Computed values

Pb2Nd2ZnW2O12 in R-3 was studied in r2SCAN meta-GGA (remark: another spin order may be lower), where its net moment equals 6.00 μB/formula unit.

CdCrTe2 in #160 was studied in SCAN (remark: another spin order may be lower), where its magnetic moment equals 4.0 μB per formula unit.